Ir$_{5}$Ta$_{3}$ (space group Amm2) by MACE-MPA-0 (machine-learned potential) (remark: without LO-TO splitting) => highest-frequency Γ mode without LO–TO splitting 163 cm⁻¹
ZrPtNi4 (space group F-43m) by EAM (force field) (remark: without LO-TO splitting) => highest-frequency Γ mode without LO–TO splitting 415 cm⁻¹
In$_{3}$Ag$_{2}$Ni (space group P3m1) by SevenNet-l3i5 (machine-learned potential) (remark: without LO-TO splitting) => highest-frequency Γ mode without LO–TO splitting 224 cm⁻¹
Au$_{2}$Pd$_{3}$Ti (space group Cmmm) by HSE06 hybrid DFT (remark: without LO-TO splitting) => highest-frequency Γ mode without LO–TO splitting 219 cm⁻¹